PaCF (C2/m, #12) | DFT-r2SCAN | net magnetization: 0.00 μB per atom
Gd<sub>2</sub>H<sub>2</sub>I<sub>3</sub>Br (P3m1, #156) | r2SCAN+rVV10 | per-atom electron population of the occupied Gd(5d) states: 2.0 | per-atom electron population of the occupied Gd(4f) states: 7.1 | mean energy of the filled gadolinium 4f states measured from the valence band edge: -4.21 eV | per-atom electron population of the occupied H(1s) states: 1.2 | mean energy of the filled hydrogen 1s states measured from the valence band edge: -2.41 eV | per-atom electron population of the occupied I(5p) states: 5.2
calcium mercury aluminum bromide (CaHgAl<sub>2</sub>Br<sub>8</sub>) (R-3, #148) | r2SCAN+rVV10 | hole eff. mass (ab plane): 5.3 m₀
Mn-Fe-Sn compound MnFe<sub>2</sub>Sn (Fm-3m, #225) | DFT-PBEsol (remark: not the ground state) | c<sub>12</sub>: 191.0 GPa | c<sub>44</sub>: 130.9 GPa | largest on-site spin moment: 2.753 Bohr magnetons | Poisson's ratio (Voigt–Reuss–Hill average): 0.363
silver ruthenium bromide (Ag<sub>2</sub>RuBr<sub>6</sub>) (Fm-3m, #225) | DFT (LDA) (remark: not the ground state; doubtful: it includes the strain energy of another functional's geometry) | formation enthalpy: -0.22 eV atom⁻¹
EuRhF6 (Fm-3m) | DFT-r2SCAN | μ_0M_s: 0.47 T
barium dysprosium palladium oxide (BaDy<sub>2</sub>PdO<sub>5</sub>) (P4/mbm, #127) | DFT-r2SCAN | high-frequency edge of the phonon DOS: 716 cm^-1 | mean vibrational frequency: 280 cm^-1 | Debye temperature from the mean phonon frequency: 538 K | largest phonon band gap: 126 cm^-1 | zero-point energy: 52.1 meV per atom | specific isochoric heat capacity c<sub>v</sub> at T = 298 K: 0.289 J g⁻¹ K⁻¹
a-Sn<sub>0.67</sub>Si<sub>0.25</sub>W<sub>0.08</sub>O<sub>2.08</sub> | r2SCAN+rVV10 (remark: a learned potential made the glass; this method failed its lab check; its conductivities tend to be low) | Allen-Feldman thermal conductivity at 100 K: 0.363 W m⁻¹ K⁻¹ | Allen-Feldman thermal conductivity at 150 K: 0.473 W m⁻¹ K⁻¹ | Allen-Feldman thermal conductivity at 200 K: 0.547 W m⁻¹ K⁻¹ | Allen-Feldman thermal conductivity at 250 K: 0.597 W m⁻¹ K⁻¹ | Allen-Feldman thermal conductivity at 400 K: 0.679 W m⁻¹ K⁻¹ | Allen-Feldman thermal conductivity at 500 K: 0.706 W m⁻¹ K⁻¹
calcium vanadium nickel phosphide (CaVNiP<sub>2</sub>) (I-4m2, #119) | DFT-r2SCAN | Ca-site V<sub>zz</sub>: -1.00 ×10²¹ V/m² | (V<sub>xx</sub> − V<sub>yy</sub>)/V<sub>zz</sub> at the Ca site: 0.00 | magnitude of e²qQ/h at the Ca site: 0.982 MHz | highest nuclear quadrupole resonance frequency of calcium: 0.210 MHz | V-site V<sub>zz</sub>: 2.43 ×10²¹ V/m² | (V<sub>xx</sub> − V<sub>yy</sub>)/V<sub>zz</sub> at the V site: 0.00
Nb-Pd-Au compound NbPd<sub>14</sub>Au (P4/mmm, #123) | DFT-r2SCAN | avg. Bader vol. (Nb): 12.4 Å³ | avg. Bader vol. (Pd): 15.3 Å³ | avg. Bader vol. (Au): 16.8 Å³
V-Cr-Co compound V<sub>8</sub>Cr<sub>2</sub>Co (C2/m, #12) | DFT-r2SCAN | nearest-neighbour V–Cr distance: 2.48 angstrom | minimum V–V interatomic distance: 2.50 angstrom | nearest-neighbour V–Co distance: 2.52 angstrom
Pb<sub>4</sub>O<sub>2</sub>F<sub>2</sub>IBr (Cmm2, #35) | DFT-PBEsol | longitudinal sound speed in the polycrystalline material: 2.681 km/s | v<sub>t</sub> (polycrystal): 1.442 km/s | Debye characteristic temperature from elastic data: 170.1 K
strontium silver germanide (SrAgGe<sub>3</sub>) (Fmm2, #42) | r2SCAN+SOC | average volume per atom: 21.9 Å^3/atom
CaY2Zn4Si4 (Immm) | DFT-r2SCAN | nearest-neighbour Zn–Si distance: 2.34 angstrom | nearest-neighbour Ca–Zn distance: 3.08 angstrom | nearest-neighbour Y–Si distance: 3.10 angstrom
Ti<sub>5</sub>GeSi<sub>2</sub> (I4/mcm, #140) | DFT-r2SCAN | formation enthalpy: -0.75 eV atom⁻¹
potassium scandium telluride (KScTe<sub>2</sub>) (P-3m1, #164) | DFT-PBEsol (remark: doubtful) | static relative permittivity: 16.9